{"compound": "γ-LiBO2", "method": "r2SCAN+rVV10", "net spin moment [Bohr magnetons per atom]": 0.00}
{"compound": "Cs2LiCrCl6 (cesium lithium chromium chloride)", "space_group": "P-3m1", "method": "r2SCAN+rVV10", "calculated lowest direct bandgap [eV]": 2.84}